Simulation summary

Task: estimate the r²SCAN result for Pb1 S4 Se2 Zn5 (P3m1).
Answer: unit cell volume (12 atoms) 270.0 Å³

Task: estimate the Stillinger-Weber (force field) result for Cd2Hg2SeTe3 (P3m1).
Answer: unit cell volume 258.7 Å³ and number of atoms in the cell 8

Task: estimate the MACE-MPA-0 (machine-learned potential) result for Fe1 S1 (Pnma).
Answer: unit cell volume 95.54 Å³ and number of atoms in the cell 8

Task: estimate the r²SCAN result for B2 Ir1 Lu1 Ni2 (Cmmm).
Answer: unit cell volume (Z = 2) 138.2 Å³ and volume per atom 11.52 Å³

Task: estimate the r2SCAN+rVV10 result for Ga1 K1 Sb1 (Pmmn).
Answer: unit cell volume (Z = 2) 186.8 Å³

Task: estimate the GGA-PBE result for Br3 F1 Na4 (Pm3̄m).
Answer: unit cell volume (8 atoms) 197.6 Å³ and volume per atom 24.70 Å³

Task: estimate the rev-vdW-DF2 result for As1 Nb1 (I4₁md).
Answer: unit cell volume (Z = 4) 143.2 Å³

Q: What does BEEF-vdW give for Ag3 Cu3 Pt2 (C2/m)?
A: The unit cell volume is 250.6 Å³ and the number of formula units Z is 2.

Q: What does PBE0 give for B4 U1 (P4/mbm)?
A: The unit cell volume (20 atoms) is 201.8 Å³ and the volume per atom is 10.09 Å³.

Q: What does GFN1-xTB (tight binding) give for zincblende Si₀.₅Ge₀.₅ (F4̄3m)?
A: The unit cell volume (8 atoms) is 185.1 Å³.

Q: What does r2SCAN+rVV10 give for 2H delafossite AgInO₂?
A: The unit cell volume (Z = 2) is 116.6 Å³.

Q: What does PBE+U give for Er2EuMn9 (R-3m)?
A: The unit cell volume (hexagonal axes) is 577.4 Å³ and the number of formula units Z is 3.

Q: What does r²SCAN give for Al2 Cu1 (P3̄m1)?
A: The unit cell volume (3 atoms) is 42.77 Å³.

Task: estimate the r2SCAN+rVV10 result for Na2 O3 V1 (Pnma).
Answer: unit cell volume 286.6 Å³, number of formula units Z 4 and volume per atom 11.94 Å³

Q: What does LDA give for Cd1 Na1 Si1 (P4/nmm)?
A: The unit cell volume is 129.3 Å³, the number of atoms in the cell is 6 and the volume per atom is 21.56 Å³.

Q: What does r²SCAN give for As1 In3 P2 (P3m1)?
A: The unit cell volume (6 atoms) is 159.8 Å³ and the volume per atom is 26.63 Å³.

Task: estimate the r2SCAN+rVV10 result for Rh3 Si2 Y1 (P6/mmm).
Answer: unit cell volume (Z = 1) 94.44 Å³ and volume per atom 15.74 Å³

Task: estimate the PET-MAD (a learned potential that was trained on r2SCAN), at its own relaxed structure and not DFT's result for η-AuSn4 (Ccce).
Answer: unit cell volume 511.6 Å³ and number of formula units Z 4

Task: estimate the r²SCAN result for BaSc8Zr31 (P-6m2).
Answer: unit cell volume (40 atoms) 958.4 Å³ and volume per atom 23.96 Å³

Task: estimate the r²SCAN result for Cu4 Si1 (Imma).
Answer: unit cell volume (Z = 4) 234.2 Å³

Task: estimate the SevenNet-0 (machine-learned potential) result for Al1 Bi1 O3 (Imma).
Answer: unit cell volume 220.8 Å³ and number of atoms in the cell 20

Task: estimate the r²SCAN result for Ag1 Ca2 Pt2 (Immm).
Answer: unit cell volume (Z = 2) 215.3 Å³ and volume per atom 21.53 Å³

Q: What does PET-OMat-S (machine-learned potential) give for Ca4 Co3 Ni1 (Pmm2)?
A: The unit cell volume (Z = 1) is 178.0 Å³.

Q: What does HSE give for Bi1 Br5 Cl1 In1 Rb2 (P1)?
A: The unit cell volume (10 atoms) is 404.9 Å³ and the volume per atom is 40.49 Å³.

Q: What does r²SCAN give for Co3 Cu1 Hf8 (C222)?
A: The unit cell volume (Z = 2) is 434.2 Å³.

Q: What does PBE+D3 give for Cl6 I1 P1 (P1)?
A: The unit cell volume (16 atoms) is 522.1 Å³.

Q: What does GGA-PBE give for ordered Ge₀.₂₅Si₀.₇₅ (R3m)?
A: The unit cell volume (hexagonal axes) is 254.5 Å³ and the number of atoms in the cell is 12.

Q: What does r²SCAN give for MgIn3 (R-3m)?
A: The unit cell volume (hexagonal axes) is 291.7 Å³, the number of atoms in the cell is 12 and the volume per atom is 24.31 Å³.

Q: What does r²SCAN give for NaNbO3 (Fd-3m)?
A: The unit cell volume (80 atoms) is 1127 Å³.

Task: estimate the r²SCAN result for Ge2 Si1 Ti3 (Pnma).
Answer: unit cell volume (24 atoms) 372.5 Å³

Task: estimate the r2SCAN+rVV10 result for Bi1 Ca1 Cu1 Se3 (P2₁/m).
Answer: unit cell volume 295.3 Å³ and number of atoms in the cell 12

Q: What does PBE0 give for Li2GeO3 (Cmc21)?
A: The unit cell volume is 254.9 Å³ and the number of atoms in the cell is 24.